DFT results

r2SCAN predicts that ScZrFe2 (P4/mmm, tetragonal) has an electric field gradient Vzz at Sc of -0.11 ×10²¹ V/m², a quadrupole asymmetry parameter for scandium of 0.00, a Sc quadrupolar coupling magnitude of 0.610 MHz, a highest Sc NQR frequency of 0.131 MHz, an electric field gradient Vzz at Zr of 5.93 ×10²¹ V/m² and a quadrupole asymmetry parameter for zirconium of 0.00.
r2SCAN predicts that Ca3Pd2Ga3Ge (P-62m, hexagonal) has an electric field gradient Vzz at Ca of -1.14 ×10²¹ V/m², a quadrupole asymmetry parameter for calcium of 0.97, a Ca quadrupolar coupling magnitude of 1.13 MHz, a highest Ca NQR frequency of 0.217 MHz, an electric field gradient Vzz at Pd of 13.5 ×10²¹ V/m² and a quadrupole asymmetry parameter for palladium of 0.00.
r2SCAN gives BaPt2Zn3 (Cmcm, orthorhombic) an electric field gradient Vzz at Ba of -12.0 ×10²¹ V/m², a quadrupole asymmetry parameter for barium of 0.21, a Ba quadrupolar coupling magnitude of 68.4 MHz and a highest Ba NQR frequency of 34.5 MHz.
r2SCAN+rVV10 predicts that C26H37ClO6SSi (P1, triclinic) has an electric field gradient Vzz at Cl of 37.9 ×10²¹ V/m², a quadrupole asymmetry parameter for chlorine of 0.10, a Cl quadrupolar coupling magnitude of 74.9 MHz and a highest Cl NQR frequency of 37.5 MHz.
r2SCAN+rVV10 gives C20H22N4O6S2 (P-1) an electric field gradient Vzz at S of -20.4 ×10²¹ V/m², a quadrupole asymmetry parameter for sulfur of 0.40, a S quadrupolar coupling magnitude of 34.2 MHz and a highest S NQR frequency of 17.6 MHz.
r2SCAN+rVV10 gives AgBIF4 (C2/m, monoclinic) an electric field gradient Vzz at I of 110 ×10²¹ V/m², a quadrupole asymmetry parameter for iodine of 0.62, an I quadrupolar coupling magnitude of 1836 MHz and a highest I NQR frequency of 517 MHz.
r2SCAN predicts that Ti3NbSn2N2 (P3m1) has an electric field gradient Vzz at Nb of 1.71 ×10²¹ V/m², a quadrupole asymmetry parameter for niobium of 0.00, a Nb quadrupolar coupling magnitude of 13.2 MHz and a highest Nb NQR frequency of 2.20 MHz.
r2SCAN predicts that NiRh4Pt3 (I4/mmm, tetragonal) has an electric field gradient Vzz at Ni of -3.21 ×10²¹ V/m², a quadrupole asymmetry parameter for nickel of 0.00, a Ni quadrupolar coupling magnitude of 12.6 MHz, a highest Ni NQR frequency of 6.28 MHz and an electric field gradient Vzz at Rh of -0.43 ×10²¹ V/m².